Simulation summary

## cubic In2O3 (100) deposited on orthorhombic LaBO3 (101)
r2SCAN+rVV10 results
minimum distance across the interface d_min: 2.21 Å

## cubic InP (110) deposited on cubic Y3Al5O12 (110)
r2SCAN+rVV10 results
minimum distance across the interface d_min: 2.14 Å

## face-centered cubic Pt (100) deposited on trigonal Sm2O2Se (01-11)
r2SCAN+rVV10 results
minimum distance across the interface d_min: 2.14 Å
interface dipole Δ: 1.62 eV

## Fm-3m PtSn2(110) on Cmce BaSiN2(010)
r2SCAN+rVV10 results
minimum distance across the interface d_min: 3.37 Å
interface dipole Δ: 2.54 eV

## tetragonal Ta2Ni (211) deposited on cubic CdTe (110)
r2SCAN+rVV10 results
minimum distance across the interface d_min: 2.51 Å
interface dipole Δ: 0.19 eV

## cubic FeNi3 (100) deposited on t-ZrO2 (001)
r2SCAN+rVV10 results
minimum distance across the interface d_min: 1.97 Å
interface dipole Δ: 0.26 eV

## B2 SmRh (110) deposited on monoclinic Te2O5 (001)
r2SCAN+rVV10 results
minimum distance across the interface d_min: 2.16 Å
interface dipole Δ: -2.73 eV

## rhombohedral LiPb (11-20) deposited on M'-type GdTaO4 (001), fit 3
r2SCAN+rVV10 results
minimum distance across the interface d_min: 1.86 Å
interface dipole Δ: 0.176 eV

## cubic Pd3Sn (100) deposited on orthorhombic SrZrO3 (010)
r2SCAN+rVV10 results
minimum distance across the interface d_min: 2.19 Å
interface dipole Δ: 0.938 eV

## face-centered cubic Au (110) deposited on polar orthorhombic ZrO2 (110), fit 3
r2SCAN+rVV10 results
minimum distance across the interface d_min: 2.19 Å
interface dipole Δ: 1.23 eV

## cubic InP (100) deposited on chalcopyrite MgGeP2 (001)
r2SCAN+rVV10 results
minimum distance across the interface d_min: 2.34 Å

## hexagonal Nb3S4 (10-10) deposited on trigonal CaMg2N2 (0001)
r2SCAN+rVV10 results
minimum distance across the interface d_min: 1.97 Å
interface dipole Δ: 1.72 eV

## tetragonal MnIr (110) deposited on trigonal Mg3Sb2 (0001)
r2SCAN+rVV10 results
minimum distance across the interface d_min: 2.67 Å
interface dipole Δ: 1.68 eV

## cubic PtSn2 (110) deposited on tetragonal PtS (110)
r2SCAN+rVV10 results
minimum distance across the interface d_min: 2.57 Å
interface dipole Δ: -0.90 eV

## cubic Ti2C (110) deposited on cubic RbI (110)
r2SCAN+rVV10 results
minimum distance across the interface d_min: 2.81 Å

## tetragonal Ni3P (110) deposited on cubic BaS (100)
r2SCAN+rVV10 results
minimum distance across the interface d_min: 2.36 Å
interface dipole Δ: 2.04 eV

## rhombohedral MoB2 (10-14) deposited on rhombohedral BaTiO3 (11-20)
r2SCAN+rVV10 results
minimum distance across the interface d_min: 1.44 Å
interface dipole Δ: 1.33 eV

## body-centered cubic Nb (110) deposited on hexagonal BN (0001)
r2SCAN+rVV10 results
minimum distance across the interface d_min: 2.31 Å
interface dipole Δ: 1.43 eV

## I4/mmm WSi2(001) on Fm-3m SrS(100)
r2SCAN+rVV10 results
minimum distance across the interface d_min: 2.35 Å
interface dipole Δ: 1.81 eV

## P63/mcm Ti5Si3(10-10) on Cmc21 BaZnF4(010)
r2SCAN+rVV10 results
minimum distance across the interface d_min: 2.02 Å
interface dipole Δ: 1.68 eV

## Im-3m Mo(110) on P4mm BaTiO3(100)
r2SCAN+rVV10 results
minimum distance across the interface d_min: 2.16 Å
interface dipole Δ: 0.307 eV

## MgCu2-type YPt2 (100) deposited on tetragonal WO3 (001)
r2SCAN+rVV10 results
minimum distance across the interface d_min: 2.18 Å
interface dipole Δ: -2.99 eV

## hexagonal Nd (0001) deposited on rhombohedral NdAlO3 (0001)
r2SCAN+rVV10 results
minimum distance across the interface d_min: 2.30 Å
interface dipole Δ: 0.21 eV

## tetragonal TiH2 (101) deposited on cubic LiCl (100)
r2SCAN+rVV10 results
minimum distance across the interface d_min: 2.65 Å
interface dipole Δ: 0.69 eV

## P-6m2 TaN(10-11) on Pnma PbCl2(001)
r2SCAN+rVV10 results
minimum distance across the interface d_min: 2.37 Å
interface dipole Δ: 0.41 eV

## orthorhombic Si2N2O (100) deposited on orthorhombic Ca2SiO4 (010)
r2SCAN+rVV10 results
minimum distance across the interface d_min: 1.63 Å

## TaN (11-20) [P-6m2] deposited on orthorhombic BaCO3 (100)
r2SCAN+rVV10 results
minimum distance across the interface d_min: 2.12 Å
interface dipole Δ: 2.09 eV

## α-Co2Si (100) deposited on tetragonal SnO2 (100), fit 2
r2SCAN+rVV10 results
minimum distance across the interface d_min: 1.68 Å
interface dipole Δ: -1.63 eV

## tetragonal TaRu (101) deposited on SiC (110) [F-43m]
r2SCAN+rVV10 results
minimum distance across the interface d_min: 2.06 Å
interface dipole Δ: -0.88 eV

## trigonal HfSe2 (0001) deposited on cubic Si (111), fit 2
r2SCAN+rVV10 results
minimum distance across the interface d_min: 2.45 Å

## I4/mmm TiAl3(112) on R-3m KTbS2(10-14)
r2SCAN+rVV10 results
minimum distance across the interface d_min: 2.50 Å
interface dipole Δ: 1.29 eV

## hexagonal ScB2 (11-20) deposited on tetragonal Ag2BaGeS4 (100)
r2SCAN+rVV10 results
minimum distance across the interface d_min: 1.87 Å
interface dipole Δ: -1.35 eV